compound  symmetry  functional  remark  hole eff. mass (directional harmonic avg.) [m_e]
Ge2TiCl7F  Cm  r²SCAN+rVV10  doubtful  2.156